First-principles data

[the study of adsorption in HSE06 (starting from r2SCAN+rVV10's structures)] Ga₂SeSi [#122], (1 1 0)-oriented surface: Ead of O using HSE06 = -0.09 eV, Ead of S using HSE06 = -0.38 eV, E_ads(O) − E_ads(S) (HSE06) = 0.29 eV